DFT results

formula; symmetry; method; result
tetragonal RuIrGa₂; P4/mmm; PBEsol+DMFT; γ 2.928 mJ/(mol K²)
Mn₃ZnN antiperovskite; -; r²SCAN, harmonic, at constant volume; harmonic vibrational heat capacity at 298 K calculated with r2SCAN 107.0 J/(mol K)
doubly substituted Cu₆Sn₅ (Cu → Au at 6 of 12 Cu sites, Sn → Bi at 3 of 10 Sn sites); -; DFT (r2SCAN); "relative volume of formation -4.14 %; formation energy relative to the pure elements -0.0513 eV/atom; formation energy relative to competing phases 0.060 eV/atom"
ZrGe; Cmcm; DFT (r2SCAN); "formation energy relative to the convex hull 12 meV per atom; crystal binding energy relative to isolated atoms 5.65 eV atom⁻¹; density of states at the Fermi level 0.29 per eV per atom; band value of the electronic specific heat coefficient 1.38 mJ/(mol K²); mass density 7.25 g/cm³"
hexagonal YRh₂Sn; P6₃/mmc; DFT (r2SCAN); "crystal binding energy relative to isolated atoms 5.35 eV atom⁻¹; density of states at the Fermi level 0.62 per eV per atom; band value of the electronic specific heat coefficient 5.88 mJ/(mol K²); mass density 8.87 g/cm³; energy of formation including the spin-orbit interaction -0.779 eV atom⁻¹"
tetragonal Ti₂Ge₂O₅; P4̄m2; PET-MAD, harmonic, at constant volume, on a structure that the potential relaxed and DFT didn't; constant-volume heat capacity CV at 298 K (MLIP, harmonic approximation) 174.6 J/(mol K)
tetragonal YIr₂Ga₂; I4/mmm; DFT (r2SCAN); "formation energy relative to the convex hull 16 meV per atom; crystal binding energy relative to isolated atoms 5.61 eV atom⁻¹; density of states at the Fermi level 0.38 per eV per atom; band value of the electronic specific heat coefficient 4.50 mJ/(mol K²); mass density 11.49 g/cm³; energy of formation including the spin-orbit interaction -0.783 eV atom⁻¹"
hexagonal Sc₃Ni₂PdSn₃; P6̄2m; DFT (r2SCAN); "formation energy relative to the convex hull 45 meV per atom; crystal binding energy relative to isolated atoms 4.61 eV atom⁻¹; density of states at the Fermi level 0.34 per eV per atom; band value of the electronic specific heat coefficient 7.11 mJ/(mol K²); mass density 7.20 g/cm³; energy of formation including the spin-orbit interaction -0.690 eV atom⁻¹"